Simulation summary

| crystal | symmetry | system | method | remark | result |
|---|---|---|---|---|---|
| Bi₃As₅Te₆ | Pm, No. 6 | +1% biaxial strain in the (001) plane | GGA-PBEsol | - | volume 28 Å³/atom |
| MgTlP | R-3m, No. 166 | - | r2SCAN+rVV10 | - | interband onset 1.56 eV; sunlight absorbed by an opaque piece 61 %; daylight through a 10 nm film 37 %; width of hyperbolic range 0.00 eV; mean interband ε2 from 800 to 2500 nm 0.27 |
| Cd2VSbO6 | P21/c | - | r2SCAN+U | - | shear modulus 71 GPa; Young's modulus 190 GPa |
| Mg2TeO5 | Cmcm | - | HSE06 hybrid DFT | - | formation energy -1.9 eV/atom |
| Na₇O₃(OH) | R3m, No. 160 | - | HSE06 hybrid DFT | - | computed band gap 3.1 eV |
| CdZnTe₂(001) [zincblende (100)] with a ThP(100) overlayer | - | - | r2SCAN+rVV10 | this method failed a lab check: work of separation | work of separation 0.82 J/m² |
| NbGa | Cmcm, No. 63 | - | r2SCAN meta-GGA | - | plasma frequency 3.08 eV; rms Fermi velocity 5.07 ×10⁵ m/s; resistivity times mean free path 28.2 ×10⁻¹⁶ Ω m²; lowest plasma frequency 2.68 eV; highest plasma frequency 3.27 eV; resistivity times mean free path along best axis 25.6 ×10⁻¹⁶ Ω m² |
| BaCu₂SiSe₃S | P1, No. 1 | - | r2SCAN+rVV10 | - | vibrational free energy (50 K) 30 meV/atom; vibrational free energy (100 K) 24 meV/atom; vibrational free energy (200 K) 0.0 meV/atom; vibrational free energy (298 K) -35 meV/atom; vibrational free energy (600 K) -184 meV/atom; vibrational free energy (1000 K) -441 meV/atom |
| Mg₂AgGa | P4/mmm, No. 123 | - | r2SCAN meta-GGA | - | reflectance (450 nm) 66 %; reflectance (550 nm) 82 %; reflectance (633 nm) 85 %; reflectance (650 nm) 85 % |
| Rb₂SrXeO₆ | Fm-3m, No. 225 | - | r2SCAN meta-GGA | - | density 5.04 g/cm³; energy above competing phases 203 meV/atom; cohesive energy 3.03 eV/atom |
| KBa₃NpS₆ | R-3c, No. 167 | - | r2SCAN+rVV10 | - | computed least direct gap 0.97 eV |
| Ti₃Te | Pm-3n, No. 223 | +1% uniaxial strain along [001] | PET-MAD-S 1.6 (machine-learned potential) | - | volume 17 Å³/atom |
| Ru₂NiPtO₈ | Immm, No. 71 | on the lattice of Ru2PdPtO8 | GGA-PBEsol | doubtful | density of states within about 0.4 eV of the Fermi level 0.571 states/eV per atom; largest spin moment on one atom 1.163 μB |
| Mn₈FeCoPt₆ | Fmmm, No. 69 | - | GGA-PBEsol | not the ground state | density 13.12 g/cm³; mean distance to the nearest neighbour 2.571 Å; lattice constant a 6.474 Å; lattice constant b 8.233 Å; lattice constant c 16.39 Å; mean distance from Fe to its 14 nearest neighbours 2.756 Å |
| Ag₂B₂Se₃S | C2, No. 5 | at 300 K | r2SCAN meta-GGA | - | lattice thermal conductivity (a) 0.78 W/(m K); lattice thermal conductivity (b) 1.0 W/(m K); lattice thermal conductivity (c) 0.96 W/(m K) |
| CrOSe | C2/m, No. 12 | - | r2SCAN + spin-orbit coupling | - | orbital moments (spins along b, Cr) -0.024 μB; orbital moments (spins along b, Se) 0.003 μB |